monoclinic Ge4Si5C3 (Pm), pressure: 12 GPa by DFT (PBEsol) -> atomic volume 14 Å^3/atom
tetragonal MnNi4(101) slab (I4/m), outermost layer a half-occupied layer of Mn, subsurface Ni by r2SCAN meta-GGA -> work function 4.1 eV
orthorhombic BaPtP2O7 (Pnma) by r2SCAN meta-GGA -> atomic volume 15 Å^3/atom
orthorhombic YMg5Pd6 (Cmmm) by r2SCAN meta-GGA -> shear modulus μ 24 GPa, E-modulus 66 GPa
hexagonal Mg5Ni9P7 (P-6) by r2SCAN meta-GGA -> ωp 1.78 eV, root-mean-square Fermi velocity 1.80 ×10⁵ m/s, ρ0 × λ 29.9 ×10⁻¹⁶ Ω m², lowest free-carrier plasma energy 1.17 eV, maximum plasma frequency 2.61 eV, best-axis ρλ 14.5 ×10⁻¹⁶ Ω m²
LiTi4N5 (C2/m) by r2SCAN meta-GGA -> shear modulus μ 189 GPa, E-modulus 454 GPa
tetragonal Cu2GaBS4 (I-4) by DFT (PBEsol) -> lowest optical phonon frequency at Γ (imaginary shown as negative) 88.62 cm⁻¹, average ε∞ 8.588, polarization-averaged long-wavelength refractive index 2.931, birefringence (ne − no) 0.000
2H-WS2 (P63/mmc), Cl on S's site next to interstitial H by r2SCAN meta-GGA -> metastable trap level Et − Ev (+/2+) 0.29 eV, metastable trap level Et − Ev (0/+) 0.12 eV
Ag4Bi3SbO4S4 (I4mm) by r2SCAN+D3(BJ) -> harmonic mean of the directional hole effective masses 0.507 mₑ
trigonal CsLaSnBr6 (P312) by r2SCAN+rVV10 shifted to the HSE06 gap -> zero-frequency electronic refractive index 1.85, electronic dielectric constant 3.43, optical constant n at 589 nm 1.92, birefringence Δn at long wavelengths 0.036, birefringence value (Δn) at λ = 589 nm 0.048, Abbe number 19
hexagonal SrAl5 (P6/mmm) by r2SCAN meta-GGA -> CIE 1976 lightness 87, a* coordinate in CIELAB color space -1, CIELAB b* -4, C* (CIELAB color) 4
Zr2TiGa (P4/mmm) by r2SCAN meta-GGA -> stiffness matrix element C11 140 GPa, stiffness matrix element C12 69.4 GPa, stiffness matrix element C13 88.1 GPa, stiffness matrix element C33 154 GPa, stiffness matrix element C44 72.2 GPa, stiffness matrix element C66 45.7 GPa
orthorhombic TiTaRe2 (Pmmm) by HSE06 hybrid DFT -> calculated bandgap energy 0.0 eV
rhombohedral RbHoTe2 (R-3m) by r2SCAN+rVV10 -> nearest-neighbour bond length d(Ho–Te) 3.08 Å, nearest-neighbour bond length d(Rb–Te) 3.60 Å
orthorhombic ScRu3Al2 (Cmmm) by r2SCAN meta-GGA -> λ_dip (reflectance) 520 nm, reflectivity at the dip 37 %
HfZrO4 (Cmmm) by r2SCAN meta-GGA -> conduction band edge slope dE_c/dT at 300 K with fixed lattice parameters -0.22 meV/K, zero-point renormalization of the conduction band minimum at fixed lattice parameters -263 meV, electron–phonon renormalisation of the conduction band minimum at 300 K with fixed lattice parameters -291 meV
trigonal Sn2ZrS4Te2 (P-3m1), pressure: 6 GPa by HSEsol -> N(E) within ~0.2 eV of EF 0.201 states/eV per atom
Sr2PtAu3Al4 (P-4m2) by r2SCAN meta-GGA -> atomic volume 21 Å^3/atom
Mg6In2Sn (P42/mnm) by r2SCAN meta-GGA -> width of the hyperbolic region 0.00 eV, mean imaginary dielectric constant ε₂ due to interband transitions at wavelengths of 800 to 2500 nm 69
monoclinic K3ScSb2S6 (C2/m) by r2SCAN+rVV10 -> me* (DOS) 1.3 mₑ, NC (300 K) 3.5e+19 per cm³, energy of the next conduction band above the lowest one 0.70 eV, hole mass 0.76 mₑ, hole DOS effective mass 5.5 mₑ, valence-band effective DOS at 300 K 3.3e+20 per cm³
monoclinic Pd2PtSe6 (C2/m) by r2SCAN+rVV10 -> CIE 1976 lightness 76, a* coordinate in CIELAB color space 2, CIELAB b* -2, C* (CIELAB color) 3
Ga5AlAs4Sb2 (Pmm2), on the lattice of Ga5AlP4Sb2 by r2SCAN meta-GGA -> lowest optical phonon frequency at Γ (imaginary shown as negative) 48.24 cm⁻¹
tetragonal CePaN2Te (I4mm) by r2SCAN shifted to the HSE06 gap -> calculated onset–gap separation (E_onset − E_gap) 0.15 eV, absorption threshold for vertical transitions at α = 10 μm⁻¹ 1.90 eV, α_direct at λ = 589 nm 27 per μm, maximum theoretical PV efficiency for a 0.5-micrometer-thick absorber (direct absorption only) 24.2 %
monoclinic Sr3P14 (P21/c), P-site Si, at (0.38, 0.71, 0.73) on a 4e lattice site by r2SCAN with HSE06 band edges (remark: further charges may be stable) -> ZPL energy for electron capture by the 0 charge state 1.74 eV, reorganisation energy λ for electron capture by a centre of charge 0 0.54 eV, ⟨ħω⟩ (e⁻ capture, initial q = 0) 31 meV, lower bound on the HR factor for electron capture at charge 0 17.4, classical energy barrier to non-radiative electron capture by the defect in charge state 0 0.66 eV, PL peak position for radiative electron capture by the 0 charge state 1.20 eV
monoclinic Pt7In3 (C2/m), -1.6% strain applied along the [010] axis by r2SCAN meta-GGA -> N(E) within ~0.2 eV of EF 0.506 states/eV per atom, total energy per atom referenced to zero strain 1.515 meV/atom, axial stress under uniaxial loading (tensile positive) -1.868 GPa
rhombohedral Ba2Pt6GeAs(11-20) slab (R-3m), film thickness 10.0 Å by r2SCAN+SOC -> work function 4.2 eV
Cd2I3Cl3 (C2) by DFT (PBEsol) -> atomic volume 42 Å^3/atom
orthorhombic Bi3TaO7 (C2221) by r2SCAN shifted to the HSE06 gap -> index of refraction along a at a wavelength of 589 nm 2.49, b-axis refractive index at 589 nm 2.52, refractive index along the c axis at 589 nm 2.47
Ca(LuxAl1−x)2O4 (x = 0.125) (Pnma), random-alloy phase by r2SCAN meta-GGA -> mean nearest-neighbour Lu–O distance 2.15 Å, mean nearest-neighbour Al–O distance 1.95 Å
orthorhombic ordered Sn0.5Si0.25Ge0.25 (Imm2) by DFT (PBEsol) -> calculated bandgap energy 0.0 eV
tetragonal Ta2MoO6 (P42/mnm) by r2SCAN+U -> compression modulus 226 GPa
Rb2TcCl6 (Fm-3m) by r2SCAN+rVV10 -> energy above the convex hull 0.0 meV/atom, atomisation energy per atom 3.55 eV per atom, volumetric mass density 3.33 g/cm^3